Calculated properties

Crystal & Method & Remark & Result \\
\hline
Ia$\bar{3}$ Y$_{2}$O$_{3}$ (110) covered by Fm$\bar{3}$m KCl (110) & r²SCAN+rVV10 & - & work of separation 0.547 J/m^2; d$_{min}$ (film–substrate) 2.56 Å; interfacial dipole energy -0.252 eV \\
I4$_{1}$/amd In$_{2}$S$_{3}$ (001) covered by P4/nmm SnO (001) & r²SCAN+rVV10 & - & work of separation 0.54 J/m^2; d$_{min}$ (film–substrate) 2.96 Å; interfacial dipole energy -0.92 eV \\
P6$_{3}$/mmc MoS$_{2}$ (0001) covered by P$\bar{3}$m1 CaMg$_{2}$Bi$_{2}$ (0001) & r²SCAN+rVV10 & - & work of separation 0.46 J/m^2; d$_{min}$ (film–substrate) 2.71 Å \\
Pca2$_{1}$ ZrO$_{2}$ (100) covered by Fm$\bar{3}$m LaTe (100) & r²SCAN+rVV10 & this method failed a lab check: work of separation & work of separation 1.00 J/m^2 \\
P6$_{3}$/mmc Nb$_{2}$GaC (0001) covered by Im$\bar{3}$m Na (110), coincidence cell 3 & r²SCAN+rVV10 & - & work of separation 1.40 J/m^2; d$_{min}$ (film–substrate) 3.09 Å; Φ(Na) − Φ(Nb$_{2}$GaC) -1.87 eV \\
F$\bar{4}$3m BP (110) covered by P2$_{1}$3 CoSi (110) & r²SCAN+rVV10 & this method failed a lab check: work of separation & work of separation 2.43 J/m^2 \\
Al$_{3}$Sc (111) on IrO$_{2}$ (110) & r²SCAN+rVV10 & this method failed its lab check & work of separation 4.16 J/m^2; W$_{adh}$ (upper limit 2 × metal surface energy) 3.00 J/m^2; wetting angle 0 deg \\
I$\bar{4}$ Cu$_{2}$ZnSnS$_{4}$ (100) covered by Fm$\bar{3}$m Cs$_{2}$ZrCl$_{6}$ (100), coincidence cell 2 & r²SCAN+rVV10 & - & work of separation 0.117 J/m^2 \\
P4/nmm AgLaOS (102) covered by P6$_{2}$22 NbGe$_{2}$ (10$\bar{1}$0) & r²SCAN+rVV10 & this method failed a lab check: work of separation & work of separation 1.65 J/m^2 \\
Pnma GeS (100) covered by I4/mmm CaO$_{2}$ (001) & r²SCAN+rVV10 & - & work of separation 0.825 J/m^2; d$_{min}$ (film–substrate) 1.69 Å; interfacial dipole energy 0.171 eV \\
Fm$\bar{3}$m MgS (100) covered by Fm$\bar{3}$m Ni (100) & r²SCAN+rVV10 & this method failed a lab check: work of separation & work of separation 1.53 J/m^2 \\
P$\bar{3}$m1 TiTe$_{2}$ (0001) covered by Im$\bar{3}$m Na (111) & r²SCAN+rVV10 & - & work of separation 0.988 J/m^2; d$_{min}$ (film–substrate) 3.06 Å; Φ(Na) − Φ(TiTe$_{2}$) -2.38 eV \\
F-43m InSb(110) on I-42m Ag2BaGeS4(001) & r²SCAN+rVV10 & - & work of separation 0.443 J/m^2; d$_{min}$ (film–substrate) 2.70 Å; interfacial dipole energy 0.0341 eV \\
P6$_{3}$/mmc Mg (10$\bar{1}$0) covered by I4/mmm Y$_{2}$BiO$_{2}$ (103) & r²SCAN+rVV10 & - & work of separation 1.09 J/m^2; d$_{min}$ (film–substrate) 1.97 Å; Φ(Y$_{2}$BiO$_{2}$) − Φ(Mg) 0.228 eV \\
Cmcm TaB(010) on R-3c Cr2O3(01-12) & r²SCAN+rVV10 & this method failed a lab check: work of separation & work of separation 3.47 J/m^2 \\
Cmcm Hf$_{3}$AlN (001) covered by P6$_{3}$/mmc Tl (10$\bar{1}$1) & r²SCAN+rVV10 & - & work of separation 1.78 J/m^2; d$_{min}$ (film–substrate) 2.77 Å; Φ(Tl) − Φ(Hf$_{3}$AlN) -0.433 eV \\